First-principles data

HfZr$_2$Zn$_3$ (P4/mmm, tetragonal) / DFT (PBEsol) / volume of the unit cell (Z = 1): 105.9 Å³ / volume per atom: 17.65 Å³
GaAlP$_2$ (P3m1, trigonal) / DFT (PBE) / unit-cell volume: 83.94 Å³ / number of formula units Z: 1 / volume per atom: 20.99 Å³